DFT results

We ran r2SCAN on cubic sodium tetrachlorozincate (Na2ZnCl4) (No. 227) and found that its volume of the unit cell (56 atoms) is 1307 Å³.
We ran PBEsol on hexagonal lanthanum yttrium oxide (LaYO3) (No. 187) and found that its volume of the unit cell is 101.2 Å³ and its number of atoms in the cell is 5.
We ran PBEsol on Ca2Nb2O7 (P21) and found that its volume of the unit cell (44 atoms) is 552.2 Å³ and its volume per atom is 12.55 Å³.
When half-Heusler TiPtGe (F-43m) is calculated with HISS, the volume of the unit cell (Z = 4) is 206.2 Å³ and the volume per atom is 17.18 Å³.
When orthorhombic Ni2Se (nickel selenide) (No. 63) is calculated with r2SCAN, the volume of the unit cell is 192.4 Å³ and the number of formula units Z is 4.
When tetragonal La5SbSe4 (No. 139) is calculated with r2SCAN+rVV10, the volume of the unit cell is 590.2 Å³, the number of formula units Z is 2 and the volume per atom is 29.51 Å³.
We ran r2SCAN+U on orthorhombic NiFeOF3 (No. 31) and found that its volume of the unit cell is 143.6 Å³ and its number of formula units Z is 2.
We ran r2SCAN on tetragonal BaGaAsF (No. 129) and found that its volume of the unit cell (8 atoms) is 179.8 Å³.
We ran r2SCAN on ThPd3 (P63/mmc) and found that its volume of the unit cell is 148.3 Å³ and its number of formula units Z is 2.
When monoclinic ordered CuBSe1.5S0.5 (No. 5) is calculated with r2SCAN, the volume of the unit cell (16 atoms) is 258.2 Å³.
When hexagonal HfTaFe4 intermetallic (No. 186) is calculated with PET-OMat-S (machine-learned potential), the volume of the unit cell is 161.8 Å³, the number of formula units Z is 2 and the volume per atom is 13.48 Å³.
When P (C2/m) is calculated with r2SCAN+rVV10, the volume of the unit cell is 413.9 Å³ and the number of atoms in the cell is 16.
When RaSiO3 (Pm-3m) is calculated with r2SCAN, the volume of the unit cell is 58.25 Å³, the number of formula units Z is 1 and the volume per atom is 11.65 Å³.
We ran r2SCAN on tetragonal Sr2ScPt4Zn3 intermetallic (No. 115) and found that its volume of the unit cell (10 atoms) is 201.5 Å³ and its volume per atom is 20.15 Å³.
We ran PBE on MgCd7O8 (R3m) and found that its volume of the unit cell (hexagonal axes, 48 atoms) is 781.9 Å³.
We ran r2SCAN+rVV10 on orthorhombic potassium tetrathiovanadate (K3VS4) (No. 36) and found that its volume of the unit cell (Z = 4) is 873.0 Å³.
We ran HSE06 on orthorhombic strontium chloride (SrCl2) (No. 62) and found that its volume of the unit cell is 367.4 Å³ and its number of formula units Z is 4.
When triclinic C36H20N10O10Pb2 (No. 2) is calculated with r2SCAN+rVV10, the volume of the unit cell is 798.7 Å³, the number of formula units Z is 1 and the volume per atom is 10.24 Å³.
We ran PET-OMat-S (machine-learned potential) on cubic VCu2Al intermetallic (No. 225) and found that its volume of the unit cell is 209.6 Å³ and its number of atoms in the cell is 16.
We ran r2SCAN on monoclinic copper(II) tantalate (CuTa2O6) (No. 14) and found that its volume of the unit cell is 205.6 Å³, its number of formula units Z is 2 and its volume per atom is 11.42 Å³.
We ran PBE on tetragonal PbVOF5 (No. 79) and found that its volume of the unit cell (16 atoms) is 321.3 Å³.
When tetragonal ZnInGaTe4 (zinc indium gallium telluride) (No. 82) is calculated with r2SCAN+rVV10, the volume of the unit cell (14 atoms) is 443.8 Å³.
When trigonal ordered In2Sc0.5Al0.5AsN2 (No. 156) is calculated with PET-MAD-S 1.6 (machine-learned potential), the volume of the unit cell (12 atoms) is 216.4 Å³.
We ran rVV10 on monoclinic benzonitrile (C7H5N) (No. 7) and found that its volume of the unit cell is 264.3 Å³, its number of formula units Z is 2 and its volume per atom is 10.16 Å³.